Simulation summary

Crystal; Space group; Method; Birefringence (extraordinary less ordinary index)
BaSrZrPdO6; F-43m; PBEsol; 0.000